First-principles data

Formula & Space group & Functional & Result \\
\hline
Pd$_4$InSb & Pnma & DFT (r2SCAN) & per-atom electron population of the occupied Sb(5s) states 1.6; mean energy of the filled antimony 5s states measured from the Fermi level -10.26 eV; per-atom electron population of the occupied Sb(5p) states 3.2; mean energy of the filled antimony 5p states measured from the Fermi level -4.56 eV \\
RbIrCdIn$_2$ & P4/mmm & DFT (r2SCAN) & per-atom electron population of the occupied In(5s) states 1.4; mean energy of the filled indium 5s states measured from the Fermi level -5.75 eV; per-atom electron population of the occupied In(5p) states 2.1; mean energy of the filled indium 5p states measured from the Fermi level -2.80 eV \\
SrIn2TiF8 & P2/m & r2SCAN+U+rVV10 & per-atom electron population of the occupied In(5s) states 1.8; band center ε_5s − E$_{VBM}$ of occupied In states -2.04 eV; per-atom electron population of the occupied In(5p) states 0.5; band center ε_5p − E$_{VBM}$ of occupied In states -4.50 eV; per-atom electron population of the occupied Ti(3d) states 1.7; band center ε_3d − E$_{VBM}$ of occupied Ti states -6.48 eV \\
BeMnPaO$_5$ & C2/c & r2SCAN+U & per-atom electron population of the occupied Mn(3d) states 4.9; band center ε_3d − E$_{VBM}$ of occupied Mn states -3.23 eV; per-atom electron population of the occupied Pa(6d) states 1.5; band center ε_6d − E$_{VBM}$ of occupied Pa states -3.67 eV; per-atom electron population of the occupied Pa(5f) states 1.4; band center ε_5f − E$_{VBM}$ of occupied Pa states -2.04 eV \\
Y$_4$IrPd$_3$ & P4/mmm & DFT (r2SCAN) & per-atom electron population of the occupied Y(4d) states 2.0; mean energy of the filled yttrium 4d states measured from the Fermi level -2.61 eV; per-atom electron population of the occupied Ir(5d) states 8.0; mean energy of the filled iridium 5d states measured from the Fermi level -2.57 eV; per-atom electron population of the occupied Pd(4d) states 9.3; mean energy of the filled palladium 4d states measured from the Fermi level -3.45 eV \\
ordered Zr$_{0.5}$Ti$_{0.5}$Ir & P4/mmm & DFT (r2SCAN) & per-atom electron population of the occupied Zr(4d) states 3.1; mean energy of the filled zirconium 4d states measured from the Fermi level -2.52 eV; per-atom electron population of the occupied Ti(3d) states 2.8; mean energy of the filled titanium 3d states measured from the Fermi level -3.16 eV; per-atom electron population of the occupied Ir(5d) states 7.9; mean energy of the filled iridium 5d states measured from the Fermi level -3.38 eV \\
Fr3BrF2 & Immm & r2SCAN+rVV10 & per-atom electron population of the occupied Br(4p) states 5.8; band center ε_4p − E$_{VBM}$ of occupied Br states -0.28 eV; per-atom electron population of the occupied F(2p) states 5.8; band center ε_2p − E$_{VBM}$ of occupied F states -0.89 eV \\
Sr$_3$Au$_4$Ge$_4$ & Immm & DFT (r2SCAN) & per-atom electron population of the occupied Au(5d) states 9.7; mean energy of the filled gold 5d states measured from the Fermi level -4.99 eV; per-atom electron population of the occupied Ge(4s) states 1.6; mean energy of the filled germanium 4s states measured from the Fermi level -8.61 eV; per-atom electron population of the occupied Ge(4p) states 3.4; mean energy of the filled germanium 4p states measured from the Fermi level -2.83 eV \\
CoPtSb$_6$ & C2/m & r2SCAN+rVV10 & per-atom electron population of the occupied Sb(5p) states 3.3; mean energy of the filled antimony 5p states measured from the Fermi level -3.90 eV \\
Am$_4$Zr$_3$O$_{12}$ & P$\bar{1}$ & DFT (r2SCAN) & per-atom electron population of the occupied O(2p) states 4.8; band center ε_2p − E$_{VBM}$ of occupied O states -4.25 eV \\
CoFeCrO$_4$ & Imma & r2SCAN+U & per-atom electron population of the occupied O(2p) states 5.1; band center ε_2p − E$_{VBM}$ of occupied O states -3.88 eV \\
RuIr$_3$Ga$_4$ & Pmmm & DFT (r2SCAN) & per-atom electron population of the occupied Ru(4d) states 7.5; mean energy of the filled ruthenium 4d states measured from the Fermi level -2.42 eV; per-atom electron population of the occupied Ir(5d) states 8.1; mean energy of the filled iridium 5d states measured from the Fermi level -3.36 eV; per-atom electron population of the occupied Ga(4s) states 1.0; mean energy of the filled gallium 4s states measured from the Fermi level -8.34 eV \\
SrLa3Ru & Pm-3m & DFT (r2SCAN) & per-atom electron population of the occupied La(5d) states 2.2; mean energy of the filled lanthanum 5d states measured from the Fermi level -1.54 eV; per-atom electron population of the occupied La(4f) states 0.2; mean energy of the filled lanthanum 4f states measured from the Fermi level -1.59 eV; per-atom electron population of the occupied Ru(4d) states 7.4; mean energy of the filled ruthenium 4d states measured from the Fermi level -2.38 eV \\
Mg$_2$Ir & I4/mcm & DFT (r2SCAN) & per-atom electron population of the occupied Ir(5d) states 8.8; mean energy of the filled iridium 5d states measured from the Fermi level -2.14 eV \\
Ta$_2$MnFe$_3$ & R$\bar{3}$m & DFT (r2SCAN) & per-atom electron population of the occupied Ta(5d) states 4.1; mean energy of the filled tantalum 5d states measured from the Fermi level -2.72 eV; per-atom electron population of the occupied Mn(3d) states 5.8; mean energy of the filled manganese 3d states measured from the Fermi level -2.32 eV; per-atom electron population of the occupied Fe(3d) states 6.7; mean energy of the filled iron 3d states measured from the Fermi level -2.71 eV \\
MgZrPt & Pnma & DFT (r2SCAN) & per-atom electron population of the occupied Zr(4d) states 3.2; mean energy of the filled zirconium 4d states measured from the Fermi level -2.34 eV; per-atom electron population of the occupied Pt(5d) states 9.0; mean energy of the filled platinum 5d states measured from the Fermi level -4.02 eV \\